* gamma-TiAl [P4/mmm], at 5 GPa: r²SCAN minimum optical phonon frequency ω_min at the Γ point (imaginary modes negative) 292.5 cm-1, ρ_ph(300 K) in the ab plane 13.36 micro-ohm cm, phonon-limited electrical resistivity ρ_c at room temperature 24.26 micro-ohm cm, EPC constant λ 0.380, electronic mean free path ℓ at room temperature 6.485 nm; vs experimental value: TiAl (phase not stated) at ambient pressure: resistivity 48.5 μΩ cm (fused sample)
* SnAlLa [I41md]: r²SCAN E_f -0.7 eV/atom
* Al7InLa3Sr [R3m]: r²SCAN mean atomic volume 23 Å3/atom
* ordered Al0.5Ga0.5Sb [P-4m2]: GGA-PBEsol calculated density 4.878 g/cm^3, mean nearest-neighbour distance 2.656 Å, average nearest-neighbor distance around Ga (CN = 4) 2.653 Å, average nearest-neighbor distance around Al (CN = 4) 2.665 Å
* Al(SeO3)Br·6H2O [R3c]: r²SCAN+rVV10 net spin moment 0.0 μ_B/atom
* NiAs-type ScTe, -1.2% uniaxial strain along [0001]: r²SCAN minimum optical phonon frequency ω_min at the Γ point (imaginary modes negative) 120.5 cm-1
* AgNa3O [Pm-3m]: r²SCAN calculated density 3.30 g/cm^3, formation energy ΔE_cp relative to the most competing phases 117 meV/atom, cohesive energy per atom 2.51 eV/atom
* HfW3N [P4/nmm]: r²SCAN calculated energy band gap 0.0 eV
* NaGaMo2O8 [P-3m1]: r²SCAN net spin moment 0.0 μ_B/atom
* Al2Li2SeSCl4 [P2]: r²SCAN+rVV10 net spin moment 0.0 μ_B/atom
* Ni5O8 [R-3m]: r²SCAN+U max. atomic moment 1.82 μ_B, magnetic polarization J 0.36 T, Fermi-level spin polarization magnitude 100 %
* Sb4STe5 [Pm]: PBE+D3(BJ) shortest S–neighbor distance in the first coordination shell 2.627 Å, first-shell S bond distance (max.) 2.745 Å